Simulation summary

Calculations on the Ti2O(0001)/hexagonal CdSe(0001)A interface with r2SCAN+rVV10 with HSE06 band edges (remark: this method failed a lab check: a barrier's change between two metals on one substrate) yield a Φ_Bn of -0.42 eV and a Φ_Bp of 1.87 eV.